{"compound": "YSc2GaC", "space_group": "P4/mmm", "system": "in the YSc2AlC lattice", "method": "LAK", "D(E) averaged from about 0.2 eV below to about 0.2 eV above EF [states/eV per atom]": 0.135}
{"compound": "ordered PbGe0.4Sn0.6", "space_group": "Imm2", "system": "+2% (010) biaxial strain", "method": "MS1", "D(E) averaged from about 0.2 eV below to about 0.2 eV above EF [states/eV per atom]": 0.231}
{"compound": "InAs/Al0.6875Ga0.3125As0.125Sb0.875 heterojunction, strained to GaSb (110)", "method": "HSE06 + SOC", "CBO (Al0.6875Ga0.3125As0.125Sb0.875 − InAs) [eV]": 1.385, "VBO (InAs − Al0.6875Ga0.3125As0.125Sb0.875) [eV]": -0.282, "theoretical bandgap of InAs [eV]": 0.253, "theoretical bandgap of Al0.6875Ga0.3125As0.125Sb0.875 [eV]": 1.356}
{"compound": "TlHCl2", "space_group": "P21/m", "system": "sheet, 2 layers", "method": "r2SCAN+rVV10", "cleavage energy Ecl [J/m²]": 0.15}
{"compound": "Si (100)/Ir2Si interface, with interfacial Pt", "method": "r2SCAN with HSE06 band edges", "remark": "this method failed its lab check", "barrier height ΦBn [eV]": 0.83, "barrier height ΦBp [eV]": 0.29}
{"compound": "NaCl-type sodium bromide", "observed": "band gap = 7.5 eV (NaCl structure), band gap = 7.5 eV (NaCl structure, approximate value)", "method": "hybrid DFT (HSE06)", "theoretical smallest direct band-gap energy Eg,dir [eV]": 5.50, "theoretical SOC-corrected band gap [eV]": 5.31, "theoretical minimum vertical band gap in the presence of SOC [eV]": 5.31}
{"compound": "elemental silicon", "system": "nearest-neighbor Zn(Si)–Cu(i) pair", "method": "hybrid DFT (HSE06)", "binding energy for Zn(Si)^{0} + Cu(i)^{+} -> (Zn(Si)-Cu(i))^{+} (positive means attraction) [eV]": 0.75, "binding energy for Zn(Si)^{-} + Cu(i)^{+} -> (Zn(Si)-Cu(i))^{0} (positive means attraction) [eV]": 1.01, "binding energy for Zn(Si)^{2-} + Cu(i)^{+} -> (Zn(Si)-Cu(i))^{-} (positive means attraction) [eV]": 1.28}
{"compound": "Y2Co3Si", "space_group": "R-3m", "method": "DFT (r2SCAN)", "CIELAB lightness": 77, "color coordinate a*": 3, "color parameter b*": 2, "C*": 3}
{"compound": "AgAl3As2Te2", "space_group": "P-4m2", "system": "Vac(As) center", "method": "r2SCAN+rVV10 with HSE06 band edges", "remark": "further charges may be stable", "emission FWHM at 300 K for electron capture in charge state +1 [eV]": 0.35}
{"compound": "Rb2BeHfSe4", "space_group": "Fddd", "method": "r2SCAN+rVV10", "hole effective mass along the a axis [m_0]": 0.59, "mh* along b [m_0]": 0.99, "m*h,∥c [m_0]": 7.8}
{"compound": "Mn2Ir2Al", "space_group": "I4/mmm", "system": "(105) facet", "method": "DFT (r2SCAN)", "WF [eV]": 4.64}
{"compound": "cobalt diarsenide", "space_group": "Pnnm", "method": "r2SCAN + SOC", "remark": "The undoped crystal's own electrons and holes change the coefficient by 10 μV/K or more up to 10²¹ per cm³ at 300 K, up to 10²¹ at 600 K and up to 10²¹ at 900 K, and the second set's often at heavier doping and lower temperature too. Those values, of which some even have their sign reversed, hang on the overlap, and on giving electrons and holes the same relaxation time. r2SCAN can close a real gap. HSE06 gives these bands no gap", "Seebeck coefficient along c at zero doping and T = 300 K [uV/K]": -9, "Seebeck coefficient along c at zero doping and T = 600 K [uV/K]": -18, "Seebeck coefficient along c at zero doping and T = 900 K [uV/K]": -27}